Computed values

With hybrid DFT (HSE06), we obtain for GdCN₂F [Cmcm, #63] a theoretical bandgap of 4.0 eV. Calculations on Sn₃AsS₆ [P2₁/m, #11] with r²SCAN+rVV10 yield a theoretical bandgap of 0.0 eV.